C16H16N4O6S2 (P-1) was studied in r2SCAN+rVV10, where its distance to the next valence band equals 0.70 eV.
Within PET-OMat-S (machine-learned potential), MgRh6Cu (C2/m) is found to have a lowest optical phonon at the zone centre (negative if imaginary) of 111.4 cm⁻¹.
CaPd2In (P63/mmc) was studied in r2SCAN, where its shear modulus equals 31.4 GPa, its Young's modulus equals 81.8 GPa, its Poisson ratio equals 0.30, its density equals 7.38 g/cm³, its hydrostatic bulk modulus equals 65.1 GPa and its universal anisotropy index equals 0.30.
Within r2SCAN+rVV10, Fr2NbBr5Cl (I4mm) is found to have an energy above hull of 1 meV/atom, a density of 5.18 g/cm³ and a formation energy with spin-orbit coupling of -1.641 eV/atom.
a film of orthorhombic NaMgF3(101) on monoclinic BiVO4(010) was studied in r2SCAN+rVV10 with HSE06 band edges, where its valence offset (film less substrate) equals -2.33 eV and its conduction offset (film less substrate) equals 4.15 eV.
SrAl2Ge2 (I4/mmm) was studied in r2SCAN, where its states at the Fermi level per eV per atom of its element (Sr 4d) equals 0.11, its states at the Fermi level per eV per atom of its element (Al 3p) equals 0.036, its states at the Fermi level per eV per atom of its element (Ge 4s) equals 0.015 and its states at the Fermi level per eV per atom of its element (Ge 4p) equals 0.13.
Within r2SCAN, PbFCl-type praseodymium oxychloride(001) (P4/nmm) (terminated by Cl over Pr) (remark: 4f levels left out) is found to have a tensile surface stress averaged over directions of 1.7 N/m.
Cs2KNaTe2 (Ibam) was studied in r2SCAN+rVV10, where its field gradient Vzz (Te) equals 5.01 ×10²¹ V/m² and its field gradient's asymmetry (Te) equals 0.64.
SrCa3Ti4O12 (Pm) was studied in r2SCAN, where its shear modulus equals 90 GPa and its Young's modulus equals 228 GPa.
Sr2CuSi3 (Fmmm) was studied in r2SCAN, where its net magnetic moment equals 0.00 μB per atom.
Within r2SCAN, NpMgPd6 (P4/mmm) is found to have an electrons per atom (filled shells, Np 6d) of 2.7, a band centre from the Fermi level (filled shells, Np 6d) of -3.15 eV, an electrons per atom (filled shells, Np 5f) of 3.9, a band centre from the Fermi level (filled shells, Np 5f) of -1.43 eV, an electrons per atom (filled shells, Pd 4d) of 9.3 and a band centre from the Fermi level (filled shells, Pd 4d) of -2.66 eV.
KMn(SeO4)2 (P-1) was studied in r2SCAN, where its elastic constant (C45) equals 0.3 GPa, its elastic constant (C46) equals 1.5 GPa and its elastic constant (C56) equals 1.7 GPa.
Fe3Ni13 (P-6m2) was studied in r2SCAN, where its mean Bader charge (Fe) equals 0.52 e and its mean Bader charge (Ni) equals -0.12 e.
The (001) surface of YNiGa2 (Cmcm) (6.6 Å film) was studied in r2SCAN, where its work function equals 4.10 eV.
Conduction electrons in zircon dysprosium vanadate was studied in HSE06, where its highest power factor over relaxation time (300 K) equals 4.3 ×10¹⁰ W/(m K² s), its highest power factor over relaxation time (600 K) equals 12 ×10¹⁰ W/(m K² s) and its highest power factor over relaxation time (900 K) equals 20 ×10¹⁰ W/(m K² s).
Sc5Mg2Ni2Cu (P4/mbm) was studied in r2SCAN, where its permittivity at 633 nm (ε1) equals -4.3 and its permittivity at 633 nm (ε2) equals 14.
Within r2SCAN, Ca4CeN4 (C2/m) is found to have a nearest neighbours (Ca–N) of 2.37 Å and a nearest neighbours (Ce–N) of 2.42 Å.
C4H16ClN8NpO6 (C2/c) was studied in HSE06, where its computed band gap equals 4.24 eV.
SrIr4Ga2Ge4 (I-42m) was studied in r2SCAN, where its distance to the next valence band equals 0.66 eV.
PdC6N2H18Cl2 (C2/m) was studied in HSE06, where its computed band gap equals 3.96 eV.
BiAlTeO6 (P-31c) was studied in r2SCAN, where its mean longitudinal polar phonon equals 57 meV.
Within r2SCAN, La2Rh4Sb3 (Cmce) is found to have an electrons per atom (filled shells, La 5d) of 2.2, a band centre from the Fermi level (filled shells, La 5d) of -2.86 eV, an electrons per atom (filled shells, La 4f) of 0.2, a band centre from the Fermi level (filled shells, La 4f) of -2.01 eV, an electrons per atom (filled shells, Rh 4d) of 8.5 and a band centre from the Fermi level (filled shells, Rh 4d) of -2.57 eV.
Within r2SCAN+D3(BJ), Ti2Sn3S5Se5 (Cm) ((001) plane strained biaxially by +3%) is found to have a lattice constant a of 32.69 Å, a lattice constant b of 3.753 Å, a lattice constant c of 5.882 Å, a density of 4.634 g/cm³, a mean distance to the nearest neighbour of 2.549 Å and a shortest distance from Ti to its first shell of neighbours of 2.335 Å.
Within r2SCAN+rVV10, Ba8Pt3P(10-17) (R-3m) (terminated by 2 Ba over PtP and 2 Ba) is found to have a work function of 2.60 eV.